Simulation summary

## KCsS2 (Imm2)
DFT-PBEsol results
ε(0): 6

## HfCaGeO5 (C2/c)
DFT-r2SCAN results
remark: has imaginary modes
ε(0): 22

## BaB2SnO6 (R-3), -1.5% biaxial strain in the (0001) plane, other dimensions held
DFT-PBEsol results
ε(0): 11
measured: unstrained BaB2SnO6 (R-3): static permittivity = 8.5 (low-temperature cofired ceramic)

## strontium dinitrate (Pa-3)
DFT-r2SCAN results
ε(0): 6
measured: static permittivity = 5.33 (292 K, at 200 kHz)